Computed values

When orthorhombic Zn10Mg2Y (space group #69) is calculated with r²SCAN, the real dielectric function ε_1(633 nm) is -15 and the imaginary permittivity ε″ at 633 nm is 36. We ran r²SCAN on Ce2NiO2Se2 (space group P-4m2) and found that its real dielectric function ε_1(633 nm) is 2.4 and its imaginary permittivity ε″ at 633 nm is 5.8. We ran r²SCAN on tetragonal ZnRh8 (space group #139) and found that its real dielectric function ε_1(633 nm) is -29 and its imaginary permittivity ε″ at 633 nm is 31. We ran r²SCAN on orthorhombic Ga4IrRuY2 (space group #38) and found that its real dielectric function ε_1(633 nm) is 0.61 and its imaginary permittivity ε″ at 633 nm is 15.